Calculated properties

PET-OMat-S (machine-learned potential) run on tetragonal KCs2BP2 (No. 139) finished: conventional cell volume (12 atoms) = 486.0 Å³
SevenNet-l3i5 (machine-learned potential) run on monoclinic Pb3Zn4Te7 (No. 8) finished: conventional cell volume (28 atoms) = 1014 Å³
r²SCAN run on orthorhombic Ti2CoNiGe2 (No. 26) finished: conventional cell volume = 163.6 Å³, number of formula units Z = 2
AM05 run on cubic LiPdGa2 (No. 225) finished: conventional cell volume = 226.5 Å³, number of atoms in the cell = 16
r²SCAN run on hexagonal Cr3AlC2 (No. 194) finished: conventional cell volume (12 atoms) = 130.6 Å³
r²SCAN run on CsCl-type YMg finished: conventional cell volume (2 atoms) = 55.52 Å³
r²SCAN run on monoclinic SnGe2SiO8 (No. 12) finished: conventional cell volume (24 atoms) = 228.9 Å³
r²SCAN run on tetragonal Tl2Si3O7 (No. 113) finished: conventional cell volume = 358.8 Å³, number of atoms in the cell = 24, volume per atom = 14.95 Å³
SCAN run on tetragonal Ni2AuAl (No. 123) finished: conventional cell volume (Z = 1) = 49.63 Å³
PET-MAD-S 1.6 (machine-learned potential) run on hexagonal Pt2PbSi2 (No. 194) finished: conventional cell volume (Z = 2) = 185.0 Å³
PBE run on monoclinic HfZrW2N4O4 (No. 8) finished: conventional cell volume = 335.9 Å³, number of formula units Z = 2, volume per atom = 14.00 Å³
SevenNet-0+D3(BJ) (machine-learned potential) run on monoclinic TaI3Br (No. 12) finished: conventional cell volume (Z = 4) = 666.3 Å³